r2SCAN+U gives barium mercury nickel fluoride (BaHgNiF6) in P-31c a calculated smallest direct band-gap energy Eg,dir of 3.32 eV and a calculated band gap with SOC of 3.22 eV. DFT (r2SCAN) predicts that AgTi4Se8 in F-43m has a net spin moment of 0.00 μB/atom. DFT (r2SCAN) gives KInF4 in Pnma a root-mean-square displacement of fluorine atoms along a at 298 K of 0.160 angstrom, an RMS atomic displacement (F, b axis, 298 K) of 0.135 angstrom and a root-mean-square displacement of fluorine along the c axis at 298 K of 0.149 angstrom. r2SCAN+rVV10 predicts that Mo2 Nb1 Se2 Te4 in P3m1 (-4.5% (0001) biaxial strain) has a relative change in the (0001) interplanar spacing of 1.933 %. DFT (r2SCAN) predicts that double perovskite Ba2YSbO6 in Fm-3m has an electronic part of the relative permittivity (εel) of 3.95, an ε_ion of 17.8, a refractive index of 1.99, a birefringence δ of 0.000, a below-bandgap Fresnel reflectance of 0.109 and a clamped-ion polarisability of 17.8 Å³ per formula unit. DFT (r2SCAN) gives rubidium cadmium fluoride (Rb3Cd2F7) in I4/mmm an average atomic basin volume of rubidium from Bader analysis of 26.1 Å³, an average atomic basin volume of cadmium from Bader analysis of 13.6 Å³ and an average atomic basin volume of fluorine from Bader analysis of 16.1 Å³. DFT (r2SCAN) predicts that HfZr3N4 in R-3m has a fraction of daylight transmitted by a 10-nm-thick film of 65 %, a width of the hyperbolic region of 0.00 eV and a mean imaginary part of the interband dielectric function from 800 to 2500 nm of 6.0. r2SCAN+rVV10 shifted to the HSE06 gap predicts that C17H18O2 in P21 has an index of refraction along b at a wavelength of 589 nm of 1.63, a refractive index at 589 nm in a direction 29° from the a axis of 1.70 and a RI at 589 nm (43° from the c axis) of 1.80. hybrid DFT (HSE06) predicts that thallium manganese osmium oxide (Tl2MnOsO6) in Fm-3m has a largest sphere-integrated Mn moment magnitude of 4.26 Bohr magnetons. DFT (r2SCAN) gives BaGa12O19 (barium hexagallate) in P6_3mc a r2SCAN band gap without spin-orbit coupling of 3.00 eV. Boltzmann equation in PET-MAD, on a structure that the potential relaxed and DFT didn't predicts that ilmenite-type zinc metastannate (temperature: 300) has a coherence (tunnelling) conductivity normalised to total κL at 300 K (BTE, MLIP force constants) of 5.35 %, a fraction of the scattering of heat-carrying phonons arising from four-phonon (4ph) processes at 300 K in a Boltzmann transport calculation with a machine learning interatomic potential (MLIP) of 9.6 %, a thermal-conductivity-weighted median phonon mean free path at 300 K from the BTE with a machine-learning interatomic potential of 35.7 nm, a BTE-calculated a-axis lattice thermal conductivity κL at T = 300 K using a machine learning potential (MLP) of 6.94 W/(m K), a bb component of the lattice thermal conductivity tensor at 300 K (BTE with MLIP force constants) of 6.94 W/(m K) and a c-axis lattice thermal conductivity at 300 K from the Boltzmann transport equation with a machine-learned potential of 5.85 W/(m K). DFT (r2SCAN) gives As1 Ba1 Nb1 O6 in P2_1/c a bulk-to-shear modulus ratio of 2.36, a longitudinal sound velocity of 4.63 km/s, a transverse acoustic velocity of 2.41 km/s, a Debye-averaged speed of sound of 2.70 km/s, a Debye temperature TD of 321 K and a lower limit of lattice thermal conductivity of 0.84 W/(m K). r2SCAN+rVV10 gives potassium cerium copper telluride (KCeCuTe3) in Cmcm a Bader partial charge averaged over K sites of 0.81 e, a Bader partial charge averaged over Ce sites of 1.67 e, a Bader partial charge averaged over Cu sites of 0.16 e and a Bader partial charge averaged over Te sites of -0.88 e. DFT (r2SCAN) gives sodium neptunium oxide (Na3Np4O12) in C2/c a conduction-band effective mass along b of 10 m0 and a me* (3° from [101]) of 16 m0. DFT (r2SCAN) gives intermetallic CaPd2In in P6_3/mmc a volume per atom of 20.7 Å3/atom. DFT (r2SCAN) predicts that B-tantalum pentoxide in C2/c has a percentage of the positive CTE contribution offset by negative-Grüneisen modes at 300 K (r2SCAN) of 16 % and a mean linear thermal expansion coefficient at 300 K within the full quasi-harmonic approximation (r2SCAN) of 3.3 10⁻⁶/K. Experimentally, Ta2O5 (phase not stated) has a linear thermal expansion coefficient of 0.55 10⁻⁶/K.